Calculated properties

Calculations on Re3H (Immm, orthorhombic) with Meep, on r2SCAN yield a wire-grid extinction ratio at 248 nm of 37.0 dB and a wire-grid transmittance at 248 nm of 48 %.